* Ca6S5Se in C2/m, at 6 GPa: r²SCAN lowest ω_opt(Γ) (< 0 if imaginary) 138.3 cm^-1, average high-frequency dielectric constant 4.874, direction-averaged n(0) 2.208
* GdScS3 in Pnma: revPBE+D3 (remark: in its own antiferromagnetic order) net magnetization 0.00 μB per atom
* RbK3Zn2H8 in P-3m1: r²SCAN + SOC bandgap (r2SCAN, SOC included) 3.59 eV
* Cs2NaNi3RhTe6 in R-3m: r²SCAN+rVV10 volume 28.6 Å3/atom